DFT results

## TaMoVCrC2 (space group P4mm), uniaxial [110] strain of +2%, laterally clamped
PET-OMat-S (machine-learned potential) results
remark: without LO-TO splitting
maximum zone-center phonon frequency (no LO-TO splitting): 652 cm^-1